First-principles data

r²SCAN, harmonic, at constant volume run on PrNi4As2 (P42/mnm) finished: harmonic vibrational heat capacity at 298 K calculated with r2SCAN = 165.2 J/(mol K)
r2SCAN meta-GGA run on UReB4 (Cmmm) finished: convex hull distance ΔE_hull = 0.0 meV atom⁻¹, density of states at the Fermi level = 0.33 per eV per atom, band-structure Sommerfeld coefficient γ_band = 4.74 mJ/(mol K²), crystal density = 12.55 g/cm^3, formation energy with SOC = -0.595 eV/atom
PBEsol+DMFT run on tetragonal Rh₅Ni₄ (101) surface (I4/mmm, No. 139), 9.9 Å thick finished: Sommerfeld constant = 75.897 mJ/(mol K²)
r2SCAN meta-GGA run on hexagonal Ba₅SrIn₃ (P6₃/mcm, No. 193) finished: convex hull distance ΔE_hull = 39 meV atom⁻¹, cohesive energy = 2.53 eV/atom, density of states at the Fermi level = 1.12 per eV per atom, band-structure Sommerfeld coefficient γ_band = 23.85 mJ/(mol K²), crystal density = 4.86 g/cm^3
r2SCAN meta-GGA run on rhombohedral Ba₂SrB₆O₁₂ (R3̄c, No. 167) finished: vibrational entropy at 50 K = 40 J/(mol K), vibrational entropy at 100 K = 124 J/(mol K), vibrational entropy at 200 K = 265 J/(mol K), vibrational entropy at 298 K = 378 J/(mol K), vibrational entropy at 600 K = 640 J/(mol K), vibrational entropy at 1000 K = 874 J/(mol K)
r2SCAN meta-GGA run on orthorhombic Ag₅Au₁₂Al₂ (Immm, No. 71) finished: convex hull distance ΔE_hull = 16 meV atom⁻¹, cohesive energy = 3.43 eV/atom, density of states at the Fermi level = 0.27 per eV per atom, band-structure Sommerfeld coefficient γ_band = 12.2 mJ/(mol K²), crystal density = 14.81 g/cm^3, formation energy with SOC = -0.136 eV/atom
PBEsol+DMFT run on tetragonal Rh₃Sn (I4/mmm, No. 139) finished: Sommerfeld constant = 19.716 mJ/(mol K²)
PBEsol+DMFT run on tetragonal RuPdNi₂ (P4/mmm, No. 123), using the MnPdNi₂ cell parameters finished: Sommerfeld constant = 24.328 mJ/(mol K²)
PBEsol+DMFT run on orthorhombic TiW₂Al₆ (C222, No. 21) finished: Sommerfeld constant = 18.963 mJ/(mol K²)
PBEsol+DMFT run on trigonal Nb₂Co₄Al₃ (P3̄m1, No. 164) finished: Sommerfeld constant = 57.978 mJ/(mol K²)
r2SCAN meta-GGA run on monoclinic TiTa₂NbC₄ (P2/m, No. 10) finished: convex hull distance ΔE_hull = 10 meV atom⁻¹, cohesive energy = 7.97 eV/atom, density of states at the Fermi level = 0.32 per eV per atom, band-structure Sommerfeld coefficient γ_band = 6.00 mJ/(mol K²), crystal density = 10.46 g/cm^3, formation energy with SOC = -0.783 eV/atom
r2SCAN meta-GGA run on monoclinic Mg₆Ag₃Ga (P2₁/m, No. 11) finished: convex hull distance ΔE_hull = 27 meV atom⁻¹, cohesive energy = 2.32 eV/atom, density of states at the Fermi level = 0.27 per eV per atom, band-structure Sommerfeld coefficient γ_band = 6.4 mJ/(mol K²), crystal density = 4.77 g/cm^3
r2SCAN meta-GGA run on monoclinic FeRh₄IrPt₂ (P2/m, No. 10) finished: convex hull distance ΔE_hull = 63 meV atom⁻¹, cohesive energy = 5.70 eV/atom, density of states at the Fermi level = 0.97 per eV per atom, band-structure Sommerfeld coefficient γ_band = 18.32 mJ/(mol K²), crystal density = 15.5 g/cm^3, formation energy with SOC = -0.084 eV/atom
r²SCAN+U run on quadruple perovskite BiCu₃Cr₄O₁₂ (Im3̄, No. 204) finished: convex hull distance ΔE_hull = 32 meV atom⁻¹, density of states at the Fermi level = 0.20 per eV per atom, band-structure Sommerfeld coefficient γ_band = 9.6 mJ/(mol K²), crystal density = 6.81 g/cm^3, formation energy with SOC = -1.604 eV/atom
r²SCAN+rVV10 run on rhombohedral K₃Pu₃SbS₈ (R3̄m, No. 166) finished: convex hull distance ΔE_hull = 16 meV atom⁻¹, cohesive energy = 4.39 eV/atom, density of states at the Fermi level = 0.63 per eV per atom, band-structure Sommerfeld coefficient γ_band = 22.1 mJ/(mol K²), crystal density = 4.89 g/cm^3, formation energy with SOC = -1.630 eV/atom
r2SCAN meta-GGA run on BaAg2Hg2O4 (P4/nbm) finished: vibrational entropy at 50 K = 62.1 J/(mol K), vibrational entropy at 100 K = 139.5 J/(mol K), vibrational entropy at 200 K = 245.7 J/(mol K), vibrational entropy at 298 K = 319.5 J/(mol K), vibrational entropy at 600 K = 464.4 J/(mol K), vibrational entropy at 1000 K = 576.9 J/(mol K)
r2SCAN meta-GGA run on trigonal K₆NaF₈ (P3̄1m, No. 162) finished: convex hull distance ΔE_hull = 75 meV atom⁻¹, cohesive energy = 3.56 eV/atom, density of states at the Fermi level = 1.11 per eV per atom, band-structure Sommerfeld coefficient γ_band = 39.1 mJ/(mol K²), crystal density = 2.51 g/cm^3
r2SCAN meta-GGA run on hexagonal Ti₂Pd₂InAl (P6̄m2, No. 187) finished: convex hull distance ΔE_hull = 31 meV atom⁻¹, cohesive energy = 4.50 eV/atom, density of states at the Fermi level = 0.65 per eV per atom, band-structure Sommerfeld coefficient γ_band = 9.18 mJ/(mol K²), crystal density = 7.59 g/cm^3
r2SCAN meta-GGA run on rhombohedral Na₃CoMn₃S₈ (R3̄m, No. 166) finished: convex hull distance ΔE_hull = 41 meV atom⁻¹, cohesive energy = 3.72 eV/atom, density of states at the Fermi level = 0.33 per eV per atom, band-structure Sommerfeld coefficient γ_band = 11.6 mJ/(mol K²), crystal density = 3.26 g/cm^3
r2SCAN meta-GGA run on Mg2RuIrSn4 (Amm2) finished: convex hull distance ΔE_hull = 31 meV atom⁻¹, cohesive energy = 4.00 eV/atom, density of states at the Fermi level = 0.33 per eV per atom, band-structure Sommerfeld coefficient γ_band = 6.24 mJ/(mol K²), crystal density = 8.32 g/cm^3, formation energy with SOC = -0.262 eV/atom
r2SCAN meta-GGA run on tetragonal Ti₂CoNi (P4/mmm, No. 123) finished: convex hull distance ΔE_hull = 39 meV atom⁻¹, cohesive energy = 5.05 eV/atom, density of states at the Fermi level = 0.87 per eV per atom, band-structure Sommerfeld coefficient γ_band = 8.24 mJ/(mol K²), crystal density = 6.63 g/cm^3
r²SCAN+U run on triclinic CuNi₉O₁₀ (P1̄, No. 2) finished: CV at 50 K = 34 J/(mol K), CV at 100 K = 150 J/(mol K), CV at 200 K = 328 J/(mol K), CV at 298 K = 406 J/(mol K), CV at 600 K = 472 J/(mol K), CV at 1000 K = 488 J/(mol K)
r2SCAN meta-GGA run on tetragonal TiTaCu₂Si₄ (P4mm, No. 99) finished: convex hull distance ΔE_hull = 0.0 meV atom⁻¹, cohesive energy = 5.30 eV/atom, density of states at the Fermi level = 0.17 per eV per atom, band-structure Sommerfeld coefficient γ_band = 3.12 mJ/(mol K²), crystal density = 7.08 g/cm^3, formation energy with SOC = -0.410 eV/atom
r²SCAN+rVV10 run on monoclinic InSbSe₄ (P2/m, No. 10) finished: vibrational entropy at 50 K = 36.0 J/(mol K), vibrational entropy at 100 K = 94.8 J/(mol K), vibrational entropy at 200 K = 182.4 J/(mol K), vibrational entropy at 298 K = 238.8 J/(mol K), vibrational entropy at 600 K = 341.4 J/(mol K), vibrational entropy at 1000 K = 417.0 J/(mol K)